TaNb2In (space group P4/mmm)
functional: r²SCAN
orbital-resolved DOS at EF for Ta 5d (eV⁻¹ per Ta atom): 0.40
orbital-resolved DOS at EF for Nb 4d (eV⁻¹ per Nb atom): 0.66
orbital-resolved DOS at EF for In 5s (eV⁻¹ per In atom): 0.007
orbital-resolved DOS at EF for In 5p (eV⁻¹ per In atom): 0.11